Task: estimate the LDA result for AlB<sub>3</sub>N<sub>2</sub>As<sub>2</sub> in Cmm2.
Answer: density of states within about 0.4 eV of the Fermi energy 0.223 states/eV per atom and max. Γ phonon freq. (computed cell) 855.5 cm^-1

Task: estimate the r²SCAN result for TiSrGeO<sub>5</sub> in P2<sub>1</sub>/c (temp. 600 K).
Answer: phonon thermal conductivity 2.4 W m-1 K-1, isotope-pure lattice thermal conductivity (LTC) 2.4 W m-1 K-1, polycrystalline lattice thermal conductivity (100 nm grain size) 2.2 W m-1 K-1, lattice contribution to the thermal diffusivity 0.81 mm²/s, ρc_v 2.98 MJ/(m³ K) and heat-capacity-weighted relative anharmonic linewidth (% of phonon frequency) 5.7